{"formula": "SrHf4N6", "sg": "Cmcm", "xc": "r2SCAN+rVV10", "density [g/cc]": 10.32, "energy relative to competing phases [meV per atom]": -41, "cohesion energy [eV atom⁻¹]": 7.12}
{"formula": "TaVMn2Sb2", "sg": "P-4m2", "xc": "r²SCAN", "density [g/cc]": 8.72, "energy relative to competing phases [meV per atom]": 126, "cohesion energy [eV atom⁻¹]": 4.13, "density of states at the Fermi level [per eV per atom]": 0.35}
{"formula": "amorphous Se91Si9", "xc": "r2SCAN+rVV10", "remark": "a learned potential made the glass", "density [g/cc]": 4.00}
{"formula": "Ti6AlSn", "sg": "P21/m", "case": "no spin", "xc": "r²SCAN", "density [g/cc]": 5.22, "cohesion energy [eV atom⁻¹]": 4.68, "density of states at the Fermi level [per eV per atom]": 0.515}
{"formula": "MnGeO4", "sg": "Pmmm", "xc": "r²SCAN", "density [g/cc]": 5.73, "energy relative to competing phases [meV per atom]": 3, "cohesion energy [eV atom⁻¹]": 4.99}
{"formula": "Al8As7N", "sg": "F-43m", "xc": "r2SCANh", "density [g/cc]": 3.77, "energy relative to competing phases [meV per atom]": 171}
{"formula": "LaNiSi", "sg": "P-6m2", "xc": "r²SCAN", "density [g/cc]": 6.07, "energy relative to competing phases [meV per atom]": 35, "cohesion energy [eV atom⁻¹]": 5.14, "density of states at the Fermi level [per eV per atom]": 0.73}
{"formula": "ZnUHf22O24N16", "sg": "Pm", "xc": "r2SCANh", "density [g/cc]": 9.00}